Calculated properties

a learned potential, harmonic, on a structure that the potential relaxed and DFT didn't predicts that LiNbO3-type SnZnO3 has a ratio of the lowest phonon gap's upper edge to its lower (1 if there is no gap) by a learned potential of 1.03, a zero-point energy by a learned potential of 66.9 meV per atom and a vibrational entropy at 298 K by a learned potential of 95.5 J/(mol K).
a learned potential, harmonic, on a structure that the potential relaxed and DFT didn't predicts that hexagonal Zr3B4Se [P-6m2, no. 187] has a ratio of the lowest phonon gap's upper edge to its lower (1 if there is no gap) by a learned potential of 1.54, a zero-point energy by a learned potential of 73.6 meV per atom and a vibrational entropy at 298 K by a learned potential of 129.6 J/(mol K).
PET-MAD, harmonic, on a structure that the potential relaxed and DFT didn't gives orthorhombic Zn2Sb2S5 [Cmc21, no. 36] a ratio of the lowest phonon gap's upper edge to its lower (1 if there is no gap) by a learned potential of 1, a zero-point energy by a learned potential of 33.9 meV per atom and a vibrational entropy at 298 K by a learned potential of 305.1 J/(mol K).
a learned potential, harmonic, on a structure that the potential relaxed and DFT didn't predicts that hexagonal GaSc4S3 [P63/mmc, no. 194] (element: Ga, at: M) has a ratio of the lowest phonon gap's upper edge to its lower (1 if there is no gap) by a learned potential of 1.19, a zero-point energy by a learned potential of 41.8 meV per atom, a vibrational entropy at 298 K by a learned potential of 216.0 J/(mol K), a lowest phonon at M (negative if imaginary) by a learned potential of 72 cm⁻¹, a mean frequency of Ga's vibrations by a learned potential of 124 cm⁻¹ and a root-mean-square displacement of Ga along one axis at 298 K by a learned potential of 0.111 Å.
a learned potential, harmonic, on a structure that the potential relaxed and DFT didn't gives orthorhombic TiSiO4 [Cmcm, no. 63] a ratio of the lowest phonon gap's upper edge to its lower (1 if there is no gap) by a learned potential of 1.12, a zero-point energy by a learned potential of 90.9 meV per atom and a vibrational entropy at 298 K by a learned potential of 82.2 J/(mol K).
a learned potential, harmonic, on a structure that the potential relaxed and DFT didn't predicts that tetragonal ZnHgGeS4 [I-4, no. 82] has a ratio of the lowest phonon gap's upper edge to its lower (1 if there is no gap) by a learned potential of 1.07, a zero-point energy by a learned potential of 39.7 meV per atom and a vibrational entropy at 298 K by a learned potential of 219.8 J/(mol K).
PET-MAD, harmonic, on a structure that the potential relaxed and DFT didn't predicts that triclinic Sr3O6S [P-1, no. 2] has a ratio of the lowest phonon gap's upper edge to its lower (1 if there is no gap) by a learned potential of 1.16, a zero-point energy by a learned potential of 66.9 meV per atom and a vibrational entropy at 298 K by a learned potential of 247 J/(mol K).
PET-MAD, harmonic, on a structure that the potential relaxed and DFT didn't predicts that BaLa2Ga2As4 [Pc] has a ratio of the lowest phonon gap's upper edge to its lower (1 if there is no gap) by a learned potential of 1.08, a zero-point energy by a learned potential of 23.7 meV per atom and a vibrational entropy at 298 K by a learned potential of 360.0 J/(mol K).
a learned potential, harmonic, on a structure that the potential relaxed and DFT didn't gives LaMnSbO6 [P312] a ratio of the lowest phonon gap's upper edge to its lower (1 if there is no gap) by a learned potential of 1.03, a zero-point energy by a learned potential of 72.2 meV per atom and a vibrational entropy at 298 K by a learned potential of 162.0 J/(mol K).
PET-MAD, harmonic, on a structure that the potential relaxed and DFT didn't gives CoInF7 [Pnma] a ratio of the lowest phonon gap's upper edge to its lower (1 if there is no gap) by a learned potential of 1.06, a zero-point energy by a learned potential of 58.4 meV per atom and a vibrational entropy at 298 K by a learned potential of 207.9 J/(mol K).
PET-OMat, harmonic, on a structure that the potential relaxed and DFT didn't gives trigonal Mn2Y2O5 [P-3m1, no. 164] a ratio of the lowest phonon gap's upper edge to its lower (1 if there is no gap) by a learned potential of 1.04, a zero-point energy by a learned potential of 52.3 meV per atom and a vibrational entropy at 298 K by a learned potential of 219.6 J/(mol K).
PET-MAD, harmonic, on a structure that the potential relaxed and DFT didn't predicts that triclinic WHfO5 [P-1, no. 2] has a ratio of the lowest phonon gap's upper edge to its lower (1 if there is no gap) by a learned potential of 1, a zero-point energy by a learned potential of 69.6 meV per atom and a vibrational entropy at 298 K by a learned potential of 138.6 J/(mol K).